Simulation summary

compound, symmetry, functional, result
BaAs2, C2/c, PBEsol, unit cell volume (12 atoms) 330.1 Å³; volume per atom 27.51 Å³
triclinic C10H12Sb2O4, "P-1, #2", r2SCAN+D3(BJ)-ATM, unit cell volume (Z = 1) 332.1 Å³
trigonal Sn2Hg2CaSr, "P3m1, #156", HSE12s, cell volume V 167.4 Å³; number of formula units Z 1; volume per atom 27.91 Å³
hexagonal CoK2H7, "P63mc, #186", PBEsol, cell volume (Z = 2) 232.6 Å³
RhPt2Cu2Ni3, C2/m, PBEsol, volume of the conventional unit cell 196.1 Å³; number of atoms in the cell 16
cubic SnRhNiMn, "F-43m, #216", r2SCAN, volume of the conventional unit cell 234.4 Å³; number of atoms in the cell 16
rhombohedral Ru2BiTiO6, "R3, #146", PBEsol, "volume of the unit cell (hexagonal axes, Z = 3) 345.9 Å³"
rhombohedral ZnCdAsBr, "R3m, #160", PET-MAD-S 1.6+D3(BJ) (machine-learned potential), "conventional cell volume (hexagonal axes, 12 atoms) 336.4 Å³"
Sc2AlInN4, Pmm2, PBEsol, unit cell volume 87.34 Å³; number of formula units Z 1
orthorhombic SnMgAsP, "I212121, #24", LDA, unit cell volume 407.2 Å³; number of atoms in the cell 16
rhombohedral Pd2Ti2GeSi, "R3m, #160", PET-OMat-S (machine-learned potential), volume of the conventional unit cell (hexagonal axes) 310.5 Å³; number of formula units Z 3; volume per atom 17.25 Å³
ε-hafnium(II) hydride, "I4/mmm, #139", r2SCAN, cell volume 51.71 Å³; number of formula units Z 2